DFT results

We ran r²SCAN on Mg2NbRh2 in Cmmm and found that its density of electronic states at εF is 0.59 per eV per atom.

When MnTa2S6 in C2/m, No. 12 is calculated with r2SCAN+rVV10 (remark: may be too low, without LO-TO splitting), the high-frequency edge of the phonon DOS is 410 1/cm.

We ran r2SCAN with HSE06 band edges on Mg vacancy in MgGeP2 in I-42d and found that its ε(4+/3+) − Ev is 0.01 eV, its Ec − ε(4+/3+) is 2.10 eV, its ε(3+/2+) − Ev is 0.06 eV, its Ec − ε(3+/2+) is 2.05 eV, its ε(−/2−) − Ev is 0.96 eV and its Ec − ε(−/2−) is 1.14 eV.

When Mg4P10Te in F-43m is calculated with r²SCAN, the ρ_calc is 2.47 g/cm3, the ΔE vs. competing phases is 244 meV per atom and the E_coh is 3.14 eV per atom.

We ran r²SCAN on Ba4MgTa10O30 in Imm2 and found that its calculated band gap including spin-orbit coupling is 3.07 eV.

When the Ba0.5Sr0.5HfO3/BiScO3 heterojunction, (001) orientation, at the in-plane lattice constant of BaSnO3 is calculated with a dielectric-dependent hybrid + SOC (remark: this method failed a lab check: barrier for electrons), the conduction band lineup (second layer measured from the first layer) is -1.577 eV.

We ran r²SCAN on LaIr2SnSb in P4/nmm, No. 129 and found that its absorptive part of the interband relative permittivity at 0.5 eV is 42, its absorptive part of the interband relative permittivity at 0.75 eV is 32, its absorptive part of the interband relative permittivity at 1 eV is 25, its absorptive part of the interband relative permittivity at 1.25 eV is 22, its absorptive part of the interband relative permittivity at 1.5 eV is 17 and its absorptive part of the interband relative permittivity at 2 eV is 12.

We ran r²SCAN on Ta3Tc in P4/mmm and found that its atomic volume is 16.9 A^3/atom.

When Zr on Bi's site in BiSbTe3 in P2/m (in the growth that favours it most) is calculated with r2SCAN+rVV10 with HSE06 band edges (remark: further charges may be stable), the formation energy (EF = Eg/2) is 0.54 eV.

When RbKAu4P2 in I-4m2, No. 119 is calculated with r2SCAN+rVV10 shifted to the HSE06 gap, the refractive index at 589 nm (E ⊥ c) is 3.17 and the real part of the refractive index for E ∥ c at 589 nm is 5.09.

When CuCo2F6 in P42/mnm, No. 136 is calculated with r2SCAN+U, the absolute value of the nuclear quadrupole coupling constant of cobalt is 95.0 MHz and the position of the highest-frequency peak in the cobalt NQR spectrum is 20.2 MHz.

We ran r²SCAN on Cu2Ag3Au2 in Cmmm, No. 65 and found that its unscreened free-carrier plasma energy ħω_p is 7.39 eV, its minimum unscreened plasma energy over polarizations is 6.79 eV, its −Re(ε)/Im(ε) at a wavelength of 633 nm is 2.0, its fraction of incident sunlight absorbed by an opaque specimen is 21 %, its visible light transmission (VLT) through a 10 nm film is 43 % and its hyperbolic spectral bandwidth Δ(ħω) is 0.00 eV.

We ran r²SCAN on MgInSn2 in Cmcm, No. 63 and found that its unscreened free-carrier plasma energy ħω_p is 6.35 eV, its minimum unscreened plasma energy over polarizations is 5.63 eV, its first (lowest) plasmon energy is 12.26 eV, its −Re(ε)/Im(ε) at a wavelength of 633 nm is 0.74, its fraction of incident sunlight absorbed by an opaque specimen is 23 % and its visible light transmission (VLT) through a 10 nm film is 11 %.

We ran r²SCAN on Ca2Ni12As7 in P-6 and found that its calculated energy gap is 0.00 eV.

We ran r²SCAN on cubic Laves phase ScIr2 (110) (Ir-terminated, with ScIr beneath) and found that its E_vac − EF is 4.81 eV.

When Fe2Co3Si in P-3m1, No. 164 is calculated with r²SCAN, the atomic volume is 11.2 A^3/atom.